| Crystal | Space group | Method | Result |
|---|---|---|---|
| PuNp2Li3Se6 | #12 | r2SCAN shifted to the HSE06 gap | refractive index at 8° from [001] at a wavelength of 589 nm 2.59; n_b(589 nm) 2.68; 589 nm index of refraction with vibration direction approximately normal to (100) 3.10 |
| IrRuKO6 | #149 | r2SCAN shifted to the HSE06 gap | n_o(589 nm) 5.34; n_c(589 nm) 2.20 |